Computed values

Formula  Space group  System  Theory  Wire-grid polarizer extinction ratio at 365 nm [dB]  Wire-grid transmission for the passed polarisation at 365 nm [%]
Sc3Hf6Ir6PdPt2Bi3Sb6  Imm2  gap: HSE06, wavelength: 365, period: 100, width: 28, height: 150  Meep, on r2SCAN with the gap of HSE06  58.6  63
Bi₂TeSe₅  P2₁/m, no. 11  -  Meep, on r2SCAN+D4 with the gap of HSE06  34.9  64
YBi6S4  R-3m  -  Meep, on r2SCAN  39.8  63